Calculated properties

- lithium iron oxide Li3FeO4 (space group I-42m, No. 121): r²SCAN+U volume of the conventional unit cell 166.1 Å³, number of atoms in the cell 16
- intermetallic ThPb (space group I41/amd, No. 141): r2SCAN volume of the conventional unit cell (Z = 4) 246.3 Å³
- intermetallic La6MgIn (space group P4/mmm, No. 123): r2SCAN volume of the conventional unit cell (8 atoms) 267.4 Å³
- iridium tin boride Ir4SnB2 (space group I4/mcm, No. 140): r2SCAN volume of the conventional unit cell (28 atoms) 396.8 Å³, volume per atom 14.17 Å³
- full-Heusler AlFe2Nb (space group Fm-3m, No. 225): LAK volume of the conventional unit cell 210.2 Å³, number of atoms in the cell 16
- sodium thallium lanthanum chloride Na2TlLaCl6 (space group R3, No. 146): r²SCAN+rVV10 volume of the conventional unit cell (hexagonal axes) 858.0 Å³, number of atoms in the cell 30
- tantalum vanadium carbide Ta2VC3 (space group C2/c, No. 15): PET-MAD-S 1.6 (machine-learned potential) volume of the conventional unit cell 251.2 Å³, number of formula units Z 4, volume per atom 10.47 Å³
- intermetallic Rh3InPb2 (space group P63/mmc, No. 194): r²SCAN+rVV10 volume of the conventional unit cell 242.5 Å³, number of formula units Z 2